| Crystal | Symmetry | Case | Method | Remark | Heat of solution at saturation [eV] | Change of volume [Å³ per solute atom] | Solute moment [μB] |
|---|---|---|---|---|---|---|---|
| orthorhombic Ta3S2 | Aem2 | dilute-limit Mn incorporation | r2SCAN | it replaces Ta | 1.40 | -1.0 | 3.0 |